DFT results

[PBEsol] Mg4ZnSSeTe3 [Cm]: unit cell volume = 567.7 Å³, number of atoms in the cell = 20
[r²SCAN+rVV10] Au2Ba3O6 [C2/m]: cell volume = 385.2 Å³, number of atoms in the cell = 22
[PET-MAD-S 1.6 (machine-learned potential)] ZnMgTe2 [R3m]: unit-cell volume (hexagonal axes) = 372.3 Å³, number of formula units Z = 3
[PBEsol] RbSeO2F [P21/m]: cell volume = 197.3 Å³, number of formula units Z = 2
[PET-OMat-S (machine-learned potential)] SnPbTe2 [R-3m]: volume of the conventional unit cell (hexagonal axes) = 410.7 Å³, number of formula units Z = 3, volume per atom = 34.23 Å³
[HSE06] CuPtTi [P-6m2]: unit cell volume (Z = 1) = 43.33 Å³, volume per atom = 14.44 Å³
[r²SCAN+U] CeAcB2O6 [C2/c]: cell volume V = 536.0 Å³, number of formula units Z = 4
[PET-OMat-S (machine-learned potential)] B6NP5 [Pmm2]: unit-cell volume = 128.7 Å³, number of formula units Z = 1
[SOGGA] indium(I) selenide [R-3m]: unit-cell volume (hexagonal axes, Z = 6) = 459.3 Å³, volume per atom = 25.52 Å³
[PBEsol] Ga3RuCa2 [P6_3/mmc]: conventional cell volume (Z = 2) = 224.2 Å³
[LDA] CdPbS2 [P3m1]: conventional cell volume = 114.3 Å³, number of atoms in the cell = 4, volume per atom = 28.57 Å³
[HSEsol] CuPtBa2N [P4/mmm]: cell volume V = 122.0 Å³, number of atoms in the cell = 5
[r2SCAN] AuAg3 [Pmmn]: conventional cell volume = 139.0 Å³, number of atoms in the cell = 8, volume per atom = 17.38 Å³
[r2SCAN] Mo5V6Ti [Cmmm]: volume of the conventional unit cell = 345.8 Å³, number of formula units Z = 2
[PET-OMat-S+D3(BJ) (machine-learned potential)] Zn2HgBeSe4 [R3m]: unit cell volume (hexagonal axes) = 543.8 Å³, number of atoms in the cell = 24, volume per atom = 22.66 Å³
[MACE-MPA-0 (machine-learned potential)] AgNaO2 [C2/m]: volume of the unit cell (8 atoms) = 109.7 Å³
[PBEsol] WGa3Sc3O12 [R3]: cell volume V (hexagonal axes) = 615.6 Å³, number of atoms in the cell = 57, volume per atom = 10.80 Å³
[PET-OMat-S (machine-learned potential)] PbCdSn2S4 [Imma]: cell volume V (32 atoms) = 785.5 Å³, volume per atom = 24.55 Å³
[PBE] RbIO3 [R3m]: conventional cell volume (hexagonal axes, 15 atoms) = 300.3 Å³
[r2SCAN] Y3ScSe4 [Cmmm]: unit cell volume = 368.6 Å³, number of formula units Z = 2
[r2SCAN] Hf5C4N [R-3m]: volume of the conventional unit cell (hexagonal axes) = 368.3 Å³, number of atoms in the cell = 30, volume per atom = 12.28 Å³
[rVV10] H3OBr [R3m]: unit cell volume (hexagonal axes) = 195.8 Å³, number of formula units Z = 3, volume per atom = 13.05 Å³
[PET-OMat-S (machine-learned potential)] YbSi [Cmcm]: volume of the unit cell (8 atoms) = 164.7 Å³, volume per atom = 20.59 Å³
[r2SCAN] RhFeV4 [P4/mmm]: volume of the conventional unit cell = 79.14 Å³, number of formula units Z = 1
[r2SCAN] AlGaInAs3 [Cc]: unit-cell volume = 588.9 Å³, number of atoms in the cell = 24, volume per atom = 24.54 Å³
[r2SCAN] Mo2PtAg [Pmm2]: volume of the conventional unit cell (4 atoms) = 62.21 Å³, volume per atom = 15.55 Å³
[PBE] Ba5Ge3H [I4/mcm]: volume of the conventional unit cell (36 atoms) = 1217 Å³
[rev-vdW-DF2] PbGeAs2 [R3m]: unit cell volume (hexagonal axes, 12 atoms) = 369.2 Å³
[RPBE] rhombohedral BiFeO3 [R3c]: unit cell volume (hexagonal axes) = 401.7 Å³, number of atoms in the cell = 30
[HSE06] MnCs2F2Cl4 [I4/mmm]: conventional cell volume (18 atoms) = 526.1 Å³
[HSE06+D3(BJ)] TaZrSTe3 [P3m1]: cell volume (Z = 1) = 144.4 Å³
[Stillinger-Weber (force field)] ZnCdSe2 [P3m1]: volume of the unit cell (4 atoms) = 100.3 Å³